Simulation summary

- CaAl2S4 (calcium thioaluminate) (Fddd, No. 70): r2SCAN highest polar longitudinal frequency 530 cm-1
- As3Ga4Sb (P-43m, No. 215): PBEsol calculated band gap 0.0 eV [experiment: GaAs0.75Sb0.25 (alloy, F-43m): band gap 1.08 eV (film, 300 K, photoemission)]